When orthorhombic BeSiAs2 in Pmc21, no. 26 is calculated with r2SCAN, the atomic volume is 18.9 A^3/atom.